formula, symmetry, theory, Fröhlich coupling constant α for holes, effective LO phonon energy ħω_LO [meV]
KNaNbOF5, P4/nmm, r2SCAN, 21.6, 43